Calculated properties

At the HISS level, VSeBr (space group P21/m, monoclinic) (remark: another spin order may be lower) shows a total spin moment of 2.00 μB/formula unit. According to DFT-r2SCAN, NbSiAs (space group P4/nmm, tetragonal) has a magnetic moment of 0.00 μB per formula unit. At the DFT-r2SCAN level, InTlZr12C6Te4 (space group P-6, hexagonal) shows a total magnetic moment of 0.00 μB per formula unit. At the DFT-r2SCAN level, La2PbO2 (space group I4/mmm, tetragonal) shows a net moment m per formula unit of 0.00 Bohr magnetons. According to DFT-r2SCAN, In4AsP3 (space group Amm2, orthorhombic) has a total spin moment of 0.00 μB per formula unit. According to r2SCAN+rVV10, AuCsI2Br (space group I4/mmm, tetragonal) has a magnetic moment of 0.00 μB per formula unit. At the DFT-r2SCAN level, Pu2CaB10O19 (space group C2, monoclinic) shows a magnetic moment of 10.00 μB per formula unit. At the r2SCAN+rVV10 level, Cr2Ta2O11 (space group R-3m) shows a magnetic moment of 0.00 μB/formula unit. At the r2SCAN+rVV10 level, Zn3LaP3 (space group P63/mmc, hexagonal) shows a net moment of 0.00 μB/formula unit. According to DFT (LDA), Ni4MnY2P3 (space group P-4m2, tetragonal) (remark: other calculations of this phase find no net moment) has a magnetic moment of 3.17 μB/formula unit. According to DFT-r2SCAN, Co8TlLi7C32O32 (space group R3m, rhombohedral) has a total spin moment per formula unit of 0.00 μB. According to optB86b-vdW, AgCo4Ir (space group P3m1, trigonal) (remark: another spin order may be lower) has a net magnetic moment of 6.78 μB per formula unit. At the DFT-r2SCAN level, CuGdNaI5 (space group C2, monoclinic) shows a total magnetic moment of 7.00 μB/formula unit. According to DFT-r2SCAN, In2Mo2C (space group P63/mmc, hexagonal) has a net moment m per formula unit of 0.00 Bohr magnetons. At the r2SCAN+U+rVV10 level, NaIn3Cr2Cl9 (space group C2/m) shows a magnetic moment of 7.00 μB per formula unit. According to DFT-r2SCAN, Ga3Fe2 (space group P-3m1, trigonal) (remark: other calculations of this phase find no net moment) has a net magnetic moment of 4.46 μB per formula unit.